DFT results

Calculations on tetragonal Ru2ZnAl2 (#107) with DFT-r2SCAN yield a volume of the unit cell of 134.5 Å³ and a number of formula units Z of 2.

With r²SCAN+rVV10, we obtain for monoclinic C5H4N2O5Pb (#14) a volume of the unit cell (68 atoms) of 678.6 Å³.

Calculations on monoclinic Ru2InSb5 (#9) with r²SCAN+rVV10 yield a volume of the unit cell of 740.8 Å³ and a number of atoms in the cell of 32.

With HSE06+D3, we obtain for hexagonal Cs3As (#185) a volume of the unit cell (24 atoms) of 1038 Å³ and a volume per atom of 43.24 Å³.

Calculations on B2 ScRu (Pm-3m) with DFT-PBE yield a volume of the unit cell (2 atoms) of 33.04 Å³.

Calculations on orthorhombic ordered In0.5Ga0.5P0.5Sb0.5 (#31) with SevenNet-0 (machine-learned potential) yield a volume of the unit cell (8 atoms) of 220.3 Å³.

Calculations on monoclinic ReAu3Cu (#15) with DFT-r2SCAN (remark: doubtful) yield a volume of the unit cell of 321.3 Å³, a number of formula units Z of 4 and a volume per atom of 16.06 Å³.

With DFT-PBEsol, we obtain for orthorhombic Y2BeO4 (#62) a volume of the unit cell (Z = 4) of 358.1 Å³.

Calculations on orthorhombic LiCa2In (#63) with DFT-r2SCAN yield a volume of the unit cell (16 atoms) of 468.8 Å³.

With r²SCAN+rVV10, we obtain for orthorhombic VRh5 (#38) a volume of the unit cell (Z = 2) of 161.0 Å³ and a volume per atom of 13.42 Å³.

Calculations on cubic PdNiSi (#216) with PET-OMat-S (machine-learned potential) yield a volume of the unit cell (Z = 4) of 175.2 Å³.

Calculations on rhombohedral WB2 (#166) with DFT-r2SCAN yield a volume of the unit cell (hexagonal axes, 18 atoms) of 164.3 Å³.

With r²SCAN+rVV10, we obtain for tetragonal RaGa2Te4 (#82) a volume of the unit cell of 529.6 Å³ and a number of formula units Z of 2.

With DFT-r2SCAN, we obtain for trigonal Lu3ScPb2Te2 (#156) a volume of the unit cell (Z = 1) of 227.3 Å³ and a volume per atom of 28.41 Å³.

Calculations on AuCu3-type YPd3 with DFT-PBEsol yield a volume of the unit cell (Z = 1) of 66.77 Å³.

With DFT (LDA), we obtain for orthorhombic Na2PtO2 (#71) a volume of the unit cell (10 atoms) of 129.3 Å³.

With GAM, we obtain for monoclinic GaBP2 (#8) a volume of the unit cell of 252.6 Å³ and a number of atoms in the cell of 16.

Calculations on Ni3Al4 (C2/m) with EAM (force field) yield a volume of the unit cell of 194.6 Å³, a number of formula units Z of 2 and a volume per atom of 13.90 Å³.

With optB88-vdW, we obtain for Ba2Al7Sn (P-4m2) a volume of the unit cell of 247.3 Å³, a number of formula units Z of 1 and a volume per atom of 24.73 Å³.

Calculations on GdYGe2 (Amm2) with DFT-PBEsol yield a volume of the unit cell of 178.6 Å³ and a number of atoms in the cell of 8.

Calculations on rock-salt BaO (Fm-3m) with PET-OMat-S (machine-learned potential) yield a volume of the unit cell (8 atoms) of 176.6 Å³ and a volume per atom of 22.08 Å³.

Calculations on BaSeF (Cmce) with HSEsol yield a volume of the unit cell (24 atoms) of 592.1 Å³ and a volume per atom of 24.67 Å³.

With DFT-r2SCAN, we obtain for orthorhombic SrLaNi2Sn4 (#38) a volume of the unit cell (16 atoms) of 382.7 Å³ and a volume per atom of 23.92 Å³.

Calculations on monoclinic PbGeGa2F10 (#5) with SevenNet-0 (machine-learned potential) yield a volume of the unit cell of 432.8 Å³ and a number of formula units Z of 2.

With DFT-r2SCAN, we obtain for TiNi3Pt (Cm) a volume of the unit cell (10 atoms) of 123.5 Å³ and a volume per atom of 12.35 Å³.

With r²SCAN+rVV10, we obtain for Zn2In2S5 (P63mc) a volume of the unit cell (18 atoms) of 392.0 Å³.

With r²SCAN+rVV10, we obtain for monoclinic Ag2GeTe3 (#9) a volume of the unit cell of 732.2 Å³, a number of atoms in the cell of 24 and a volume per atom of 30.51 Å³.

With DFT-r2SCAN, we obtain for orthorhombic Al2O3 (#62) (remark: doubtful: two programs disagree under PBEsol) a volume of the unit cell of 213.8 Å³ and a number of atoms in the cell of 20.

Calculations on rhombohedral CaSc2HfO6 (#146) with DFT-r2SCAN yield a volume of the unit cell (hexagonal axes) of 372.6 Å³, a number of formula units Z of 3 and a volume per atom of 12.42 Å³.

Calculations on cubic In6HfS8 (#225) with DFT-r2SCAN yield a volume of the unit cell of 1391 Å³ and a number of atoms in the cell of 60.

With DFT-r2SCAN, we obtain for RuPt3 (Cmmm) a volume of the unit cell (Z = 2) of 118.7 Å³.

With DFT-r2SCAN, we obtain for monoclinic Ba5Ru2O9(O2) (#15) a volume of the unit cell of 1116 Å³ and a number of atoms in the cell of 72.